We ran r²SCAN on the 155Gd Mössbauer spectrum of SmGd3Al4O12 (Pm) and found that its mean isomer shift against a source in SmPd3 is 0.56 mm/s.
When the 155Gd Mössbauer spectrum of Gd5Ga3 (P4/ncc) is calculated with r²SCAN, the mean isomer shift against a source in SmPd3 is 0.29 mm/s.